DFT results

Task: estimate the r²SCAN with HSE06 band edges result for F-site S in LiHo3Ge2O8F2 in C2/c (remark: further charges may be stable).
Answer: zero-phonon line energy E_ZPL for capture of an electron by the defect with charge 0 3.53 eV, Franck–Condon relaxation energy on electron trapping by the 0 charge state 1.22 eV, avg. phonon energy (e⁻ capture at q = 0) 52 meV, S (Huang–Rhys, lower bound) for e⁻ capture at q = 0 23.4 and Eem (radiative e⁻ capture, initial charge 0) 2.31 eV

Q: What does r²SCAN with HSE06 band edges give for O-site Cl in Cd2P6O17 in P21/c (4e site (0.45, 0.64, 0.58)) (remark: By its imaginary polar vibration the perfect crystal would distort at 0 K, and these numbers are for the undistorted form)?
A: The ZPL (h⁺ capture at q = -1) is 3.44 eV, the Franck-Condon shift dFC for capture of a hole by a center of charge -1 is 1.77 eV, the emission maximum assuming radiative hole capture by a center of charge -1 is 1.67 eV and the 300 K emission peak width (FWHM) for capture of a VBM hole by the -1 charge state is 0.80 eV.

Q: What does r²SCAN with HSE06 band edges give for a Ba-site vacancy in barium carbonate in Pmmn?
A: The zero-phonon line energy E_ZPL for capture of an electron by the defect with charge -1 is 4.77 eV, the Franck–Condon relaxation energy on electron trapping by the -1 charge state is 1.30 eV, the avg. phonon energy (e⁻ capture at q = -1) is 85 meV, the classical ΔEb for nonradiative electron capture at charge -1 is 2.33 eV, the Eem (radiative e⁻ capture, initial charge -1) is 3.48 eV and the luminescence band width at 300 K for capture of an electron by the defect with charge -1 is 0.81 eV.

Task: estimate the r²SCAN with HSE06 band edges result for Pt at an interstitial site in aluminum nitride (remark: further charges may be stable).
Answer: zero-phonon line energy E_ZPL for capture of an electron by the defect with charge +1 3.79 eV, Franck–Condon relaxation energy on electron trapping by the +1 charge state 0.75 eV, avg. phonon energy (e⁻ capture at q = +1) 75 meV, S (Huang–Rhys, lower bound) for e⁻ capture at q = +1 10.1, classical ΔEb for nonradiative electron capture at charge +1 3.06 eV and Eem (radiative e⁻ capture, initial charge +1) 3.03 eV

Q: What does r²SCAN+rVV10 with HSE06 band edges give for the O self-interstitial in Te2SeO7 in Pmn21 (remark: further charges may be stable)?
A: The zero-phonon line energy E_ZPL for capture of an electron by the defect with charge 0 is 2.74 eV and the classical ΔEb for nonradiative electron capture at charge 0 is 0.00 eV.

Q: What does r²SCAN+rVV10 with HSE06 band edges give for Se-site N in Al2TeSe2 in I41md (remark: further charges may be stable)?
A: The zero-phonon line energy E_ZPL for capture of an electron by the defect with charge 0 is 2.60 eV, the Franck–Condon relaxation energy on electron trapping by the 0 charge state is 0.30 eV, the avg. phonon energy (e⁻ capture at q = 0) is 34 meV, the classical ΔEb for nonradiative electron capture at charge 0 is 4.36 eV, the Eem (radiative e⁻ capture, initial charge 0) is 2.30 eV and the luminescence band width at 300 K for capture of an electron by the defect with charge 0 is 0.32 eV.

Task: estimate the r²SCAN with HSE06 band edges result for Y-site Zr in KLYF in P21/c.
Answer: ZPL (h⁺ capture at q = 0) 7.25 eV, Franck-Condon shift dFC for capture of a hole by a center of charge 0 1.61 eV, mean energy of the phonons coupled to hole capture by a centre of charge 0 55 meV, lower limit of the Huang-Rhys parameter for hole capture at q = 0 29.3, ΔEb (classical, nonradiative hole capture, q = 0) 4.92 eV and emission maximum assuming radiative hole capture by a center of charge 0 5.63 eV

Task: estimate the r²SCAN+rVV10 with HSE06 band edges result for a Br-site vacancy in vacancy-ordered layered perovskite cesium bismuth bromide (lattice site 6i, frac. coords [0.16, 0.84, 0.66]).
Answer: ZPL (h⁺ capture at q = 0) 1.87 eV, Franck-Condon shift dFC for capture of a hole by a center of charge 0 0.88 eV, mean energy of the phonons coupled to hole capture by a centre of charge 0 13 meV, lower limit of the Huang-Rhys parameter for hole capture at q = 0 67.5, ΔEb (classical, nonradiative hole capture, q = 0) 0.28 eV and emission maximum assuming radiative hole capture by a center of charge 0 0.99 eV